First-principles data

rhombohedral PdB4 in R-3m | HSE | unit cell volume (hexagonal axes, Z = 3): 121.9 Å³
trigonal Ga2AlAs3 in P3m1 | GGA-PBEsol | unit cell volume (Z = 1): 136.6 Å³